Computed values

DFT (r2SCAN) gives rhombohedral In$_2$ScB$_2$N$_5$ (R3m) a volume of the unit cell (hexagonal axes, Z = 3) of 343.5 Å³.
DFT (r2SCAN) predicts that Cs2AcSe2 (R-3m) has a volume of the unit cell (hexagonal axes) of 750.0 Å³ and a number of atoms in the cell of 15.
r²SCAN+rVV10 predicts that cubic NaTl$_2$AlF$_6$ (Fm-3m) has a volume of the unit cell of 560.8 Å³ and a number of formula units Z of 4.
SevenNet-l3i5 (machine-learned potential) gives monoclinic Ca$_5$MgTeS$_5$ (Cm) a volume of the unit cell of 578.0 Å³ and a number of formula units Z of 2.
DFT (PBEsol) predicts that tetragonal IrPtNiAl$_3$ (P4mm) has a volume of the unit cell (6 atoms) of 78.95 Å³ and a volume per atom of 13.16 Å³.
DFT (PBEsol) gives tetragonal La$_2$Ir$_2$Pt$_2$P$_3$ (I-4m2) a volume of the unit cell of 321.6 Å³ and a number of atoms in the cell of 18.
SevenNet-0 (machine-learned potential) predicts that tetragonal Pt$_2$PdAl (P4/mbm) (remark: doubtful: it relaxed to a cell whose proportions differ from the given one's by over 8%) has a volume of the unit cell of 120.7 Å³, a number of formula units Z of 2 and a volume per atom of 15.08 Å³.
DFT (r2SCAN) gives tetragonal Al$_5$N$_2$P$_2$As (I-4m2) a volume of the unit cell of 322.3 Å³ and a number of formula units Z of 2.